ScSbO3 (R3m); DFT-r2SCAN; E(VB) − E(VB−1) 0.55 eV
LiNaTeS3 (No. 11); DFT-r2SCAN; E(VB) − E(VB−1) 0.16 eV
ScLiGe2O6 (No. 14); DFT-r2SCAN; E(VB) − E(VB−1) 0.00 eV
SrCl2F8 (No. 97); DFT-r2SCAN; E(VB) − E(VB−1) 0.00 eV
C11H10N2O3 (No. 11); r2SCAN+rVV10; E(VB) − E(VB−1) 0.00 eV
CsAt2 (No. 139); r2SCAN+rVV10; E(VB) − E(VB−1) 0.04 eV
RbClO2 (No. 63); DFT-r2SCAN; E(VB) − E(VB−1) 0.17 eV
BiCa3Sb (No. 59); r2SCAN+rVV10; E(VB) − E(VB−1) 0.49 eV
Au2BaSiSeS3 (No. 1); r2SCAN+rVV10; E(VB) − E(VB−1) 1.08 eV
CsNaMoO4·2H2O (No. 19); DFT-r2SCAN; E(VB) − E(VB−1) 0.00 eV
C11H12ClN3S2 (No. 2); r2SCAN+rVV10; E(VB) − E(VB−1) 0.10 eV
RbBiSe2O8 (No. 148); DFT-r2SCAN; E(VB) − E(VB−1) 0.44 eV